First-principles data

| formula | symmetry | method | colour CIELAB (L*) | colour CIELAB (a*) | colour CIELAB (b*) | colour CIELAB (C*) |
|---|---|---|---|---|---|---|
| intermetallic Mg3Pt2Al | Fd-3m | DFT-r2SCAN | 81 | 0.00 | 4 | 4 |
| KBa2Bi2O7 (potassium barium bismuth oxide) | I4mm | DFT-r2SCAN | 40 | 25 | -4 | 26 |
| Ca3AuZn8 | R3m | DFT-r2SCAN | 86 | 1 | -1 | 2 |
| intermetallic MgAl5 | P-6m2 | DFT-r2SCAN | 97 | 0.00 | 0.00 | 0.00 |
| NiPd2Sb4 (nickel palladium antimonide) | C2/m | DFT-r2SCAN | 85 | 0.00 | 2 | 2 |
| intermetallic In2Ga5 | C2/m | DFT-r2SCAN | 93 | 0.00 | 0.00 | 0.00 |
| PdAg2Zn6 | P-62m | DFT-r2SCAN | 85 | 6 | 3 | 7 |
| La3Ru2Si4 (lanthanum ruthenium silicide) | C2/m | DFT-r2SCAN | 73 | 1 | 1 | 2 |
| intermetallic Ca2LaAg2Sn2 | R-3m | DFT-r2SCAN | 77 | -8 | 8 | 11 |
| Sc3AgC (scandium silver carbide) | Pm-3m | DFT-r2SCAN | 75 | -7 | -1 | 8 |
| intermetallic Y3Mg3PdZn2 | P-62m | DFT-r2SCAN | 85 | -3 | 19 | 19 |
| intermetallic Y4AlSn3 | Pmm2 | DFT-r2SCAN | 72 | -1 | -1 | 1 |
| In2SnBi | Pmmn | r²SCAN+rVV10 | 92 | 0.00 | -2 | 2 |
| intermetallic NbNiIr2 | P4/mmm | DFT-r2SCAN | 84 | -1 | 0.00 | 1 |
| Ti3PdO (titanium palladium oxide) | I4/mcm | DFT-r2SCAN | 76 | 2 | -2 | 3 |
| ordered Ba0.5Sr0.5Pt | Amm2 | DFT-r2SCAN | 71 | 0.00 | -3 | 3 |